compound	symmetry	functional	remark	result
HfFePd6	P4/mmm	DFT-PBEsol	not the ground state	cell volume V (Z = 2) 236.6 Å³
rock-salt NaF	Fm-3m	PW91	-	unit cell volume (Z = 4) 103.3 Å³
Zn2(NH2)F3	C2, No. 5	DFT-HSE06	-	cell volume V (Z = 2) 245.0 Å³
BaPt2SnSb	P21/m, No. 11	DFT-r2SCAN	-	unit-cell volume 241.7 Å³; number of formula units Z 2
HfTiPdCu	P4mm, No. 99	DFT-r2SCAN	-	volume of the unit cell (4 atoms) 64.40 Å³; volume per atom 16.10 Å³
ZnZr	P-3m1, No. 164	TM	-	cell volume V (Z = 2) 76.53 Å³; volume per atom 19.13 Å³
XeF4	I4/m	PET-OMAD-S+D3(BJ) (machine-learned potential)	-	conventional cell volume (Z = 2) 158.9 Å³
W2GeC	P63/mmc, No. 194	optB88-vdW	-	unit cell volume (Z = 2) 109.1 Å³
chromium phosphate	Pnma, No. 62	r2SCAN+U	-	unit cell volume (24 atoms) 256.8 Å³
Zn4Al3	P-1, No. 2	DFT-r2SCAN	-	unit cell volume (Z = 1) 106.5 Å³
ordered In0.25Ga0.75Sb	Pmm2, No. 25	DFT-PBEsol	-	unit cell volume 244.6 Å³; number of atoms in the cell 8; volume per atom 30.58 Å³
ZrZnAg2	I-4m2, No. 119	DFT-PBEsol	-	unit cell volume (8 atoms) 136.1 Å³
LiYSSe	R3m	DFT-PBEsol	-	unit cell volume (hexagonal axes) 250.6 Å³; number of atoms in the cell 12; volume per atom 20.88 Å³
HgPtSeS	Cm, No. 8	DFT-HSE06	-	unit cell volume 203.3 Å³; number of formula units Z 2
MnPdPt	P4/mmm, No. 123	DFT-r2SCAN	-	cell volume 88.62 Å³; number of formula units Z 2
orthorhombic zinc germanium nitride	Pna21, No. 33	DFT-r2SCAN	-	volume of the unit cell (16 atoms) 181.6 Å³
Ce3In4Ge	I4/mcm, No. 140	r2SCAN+rVV10	-	unit cell volume 860.2 Å³; number of atoms in the cell 32
Sc2InGaN4	Cmmm, No. 65	SevenNet-l3i5 (machine-learned potential)	-	volume of the unit cell 183.9 Å³; number of formula units Z 2
LiNbO3-type nickel titanate	-	r2SCAN+U	-	cell volume (hexagonal axes) 303.3 Å³; number of atoms in the cell 30
V2Se8I	I422, No. 97	PET-MAD-S 1.6 (machine-learned potential)	-	unit cell volume 1185 Å³; number of atoms in the cell 44
YPd5Ga7	Imm2, No. 44	DFT-r2SCAN	-	unit cell volume (26 atoms) 424.3 Å³; volume per atom 16.32 Å³
NaGdGe30Te24Se8	Cm, No. 8	r2SCAN+rVV10	-	cell volume (Z = 2) 3411 Å³; volume per atom 26.65 Å³
In3GaAl2N6	P3m1, No. 156	PET-OMat-S (machine-learned potential)	-	cell volume 161.7 Å³; number of atoms in the cell 12
Ni21Sn2B6	Fm-3m, No. 225	DFT-r2SCAN	-	cell volume V 1153 Å³; number of formula units Z 4; volume per atom 9.940 Å³